InSb3S2Te4 (Pm, monoclinic) by r2SCAN+D3(BJ) => unit-cell volume (Z = 1) 298.7 Å³
Ru (Im-3m) by PBE => unit-cell volume 28.39 Å³, number of atoms in the cell 2
Mo2Ni3Au3 (Pmmn) by PBEsol => unit-cell volume (Z = 2) 224.1 Å³
Fe7Al4Ge6 (iron aluminum germanide) (Im-3m, cubic) by r2SCAN => unit-cell volume 456.3 Å³, number of atoms in the cell 34
ZrTe (P4/nmm) by LDA => unit-cell volume (Z = 2) 93.44 Å³
HfTa2NbO8 (Imm2) by MACE-MPA-0 (machine-learned potential) => unit-cell volume 294.8 Å³, number of atoms in the cell 24, volume per atom 12.28 Å³
ZnCdSb2Te4Cl2 (C2/m) by HSE06 => unit-cell volume 621.3 Å³, number of formula units Z 2
Hg3ZnSe4 (I-42m) by r2SCAN+rVV10 => unit-cell volume 434.6 Å³, number of atoms in the cell 16, volume per atom 27.16 Å³
Zn2STe (R3m, rhombohedral) by PBEsol => unit-cell volume (hexagonal axes, 12 atoms) 281.6 Å³
Sc2Po3 (R-3m, rhombohedral) by r2SCAN+rVV10 => unit-cell volume (hexagonal axes, 15 atoms) 484.1 Å³
Zn-Cu compound Zn3Cu (P63/mmc, hexagonal) by HSEsol+SOC => unit-cell volume 105.2 Å³, number of formula units Z 2, volume per atom 13.15 Å³
Au-In compound AuIn (P4/mmm, tetragonal) by r2SCAN => unit-cell volume (Z = 1) 41.18 Å³
K2AgAuSe2 (potassium silver gold selenide) (P-6m2, hexagonal) by r2SCAN+D3(BJ)-ATM => unit-cell volume (Z = 1) 159.4 Å³
cubic rubidium lead bromide by PBEsol => unit-cell volume 201.4 Å³, number of atoms in the cell 5, volume per atom 40.27 Å³
Li2CO3 (lithium carbonate) (Cm, monoclinic) by r2SCAN+rVV10 => unit-cell volume 113.8 Å³, number of formula units Z 2
MnPtO4 (manganese platinum oxide) (P1, triclinic) by r2SCAN+rVV10 => unit-cell volume 184.5 Å³, number of atoms in the cell 18, volume per atom 10.25 Å³
Y2TeS2 (P-3m1, trigonal) by HSE06+D3 => unit-cell volume (Z = 1) 126.2 Å³, volume per atom 25.24 Å³
CsRb4AgO2Te (P4/mmm) by GAM => unit-cell volume (Z = 1) 340.4 Å³, volume per atom 37.82 Å³
MgNiP (P-6m2) by SevenNet-l3i5 (machine-learned potential) => unit-cell volume (Z = 1) 44.48 Å³
VWSi2 (Pmn21) by PBEsol => unit-cell volume (16 atoms) 213.6 Å³, volume per atom 13.35 Å³
BAs (boron arsenide) (P3m1, trigonal) by rev-vdW-DF2 => unit-cell volume 73.21 Å³, number of formula units Z 2, volume per atom 18.30 Å³
CuMn5(PO4)6 (P1, triclinic) by r2SCAN+U => unit-cell volume (Z = 1) 427.0 Å³
Fr2KSbH2F4 (I4/mmm) by r2SCAN => unit-cell volume 436.2 Å³, number of atoms in the cell 20
CsKH2 (cesium potassium hydride) (P4/mmm, tetragonal) by LDA => unit-cell volume (4 atoms) 100.1 Å³